First-principles data

When trigonal ordered Ga₀.₅Al₀.₅As₀.₅Sb₀.₅ [P3m1] is calculated with r2SCAN, the incompressibility is 63 GPa.

We ran r2SCAN on rhombohedral SrMgAu₂ [R3̄m] and found that its interband imaginary permittivity ε″ at 0.5 eV is 48, its interband imaginary permittivity ε″ at 0.75 eV is 32, its interband imaginary permittivity ε″ at 1 eV is 17, its interband imaginary permittivity ε″ at 1.25 eV is 15, its interband imaginary permittivity ε″ at 1.5 eV is 12 and its interband imaginary permittivity ε″ at 2 eV is 8.3.

We ran r2SCAN on tetragonal TaPd₆Cu [P4/mmm] and found that its total DOS at the Fermi energy calculated with SOC is 0.67 per eV per atom.

When Ta substituting for Hf (13-fold site) in Hf3Pd4Ge2Si2 [C2/m] (1 in 9) is calculated with r2SCAN, the ΔE_sub is 1.70 eV.

When Hf2V3Pt [R-3m] (+1.5% uniaxial strain along [0001]) is calculated with PBEsol, the V/N is 16.0 Å3/atom.

We ran PBEsol on tetragonal LuSbO₄ [I4₁/a] and found that its V/N is 12.0 Å3/atom.

We ran r2SCAN on Nb4Mn [I4/m] (+1% biaxial strain in the (001) plane) (remark: without LO-TO splitting) and found that its maximum zone-center phonon frequency (no LO-TO splitting) is 248 cm^-1.

We ran r2SCAN+U+rVV10 shifted to the HSE06 gap on KCuMoCl6 [C2/c] and found that its n_∞ is 1.86, its optical dielectric constant is 3.48, its 589 nm refractive index is 1.96, its Δn (long-wavelength limit) is 0.135, its birefringence Δn at 589 nm is 0.567 and its threshold energy for direct absorption of 1 per micrometer is 1.70 eV.

We ran r2SCAN+rVV10 on SiC₂N₄(111) [Pn3̄m] on a SrMg₂N₂(0001) [P3̄m1] substrate and found that its shortest interatomic distance across the interface is 1.65 Å.

When RuSb on 6H-SiC(000-1) is calculated with r2SCAN with HSE06 band edges (remark: this method failed its lab check), the electron Schottky barrier is 1.20 eV and the hole Schottky barrier is 1.71 eV.

We ran r2SCAN on monoclinic Ba₃Ge₄Si₂ [C2/m] and found that its interband imaginary permittivity ε″ at 0.5 eV is 13, its interband imaginary permittivity ε″ at 0.75 eV is 9.7, its interband imaginary permittivity ε″ at 1 eV is 11, its interband imaginary permittivity ε″ at 1.25 eV is 9.3, its interband imaginary permittivity ε″ at 1.5 eV is 9.1 and its interband imaginary permittivity ε″ at 2 eV is 11.

We ran r2SCAN on orthorhombic YCoAl [Pnma] and found that its unscreened plasma frequency is 2.03 eV, its Fermi-surface rms average of v_F is 2.00 ×10⁵ m/s, its bulk resistivity × electron mean free path is 26.5 ×10⁻¹⁶ Ω m², its minimum plasma energy ħω_p is 1.91 eV, its maximum plasma frequency is 2.15 eV and its ρλ product along the best axis is 23.7 ×10⁻¹⁶ Ω m².